First-principles data

Li2O4Te in P4_122, #91 by r²SCAN -> largest thickness-shear coupling k² 0.1 %, max. e31,f (clamped film) 0.09 C/m2, energy harvesting figure of merit in the optimum orientation 0.12 GPa
Ag6NbTaTe8 in P-4m2, #115 by HSE -> computed fundamental gap including spin–orbit effects 1.57 eV
Zr5Te4(110)/SrHg(110) junction by r2SCAN+rVV10 -> work of separation W_sep 1.04 J m⁻², minimum distance across the interface d_min 2.97 Å, contact potential difference 0.66 eV
Ta2SnB in P63/mmc by r²SCAN -> average partial charge on tantalum by Bader partitioning 1.22 e, average partial charge on tin by Bader partitioning -0.66 e, average partial charge on boron by Bader partitioning -1.78 e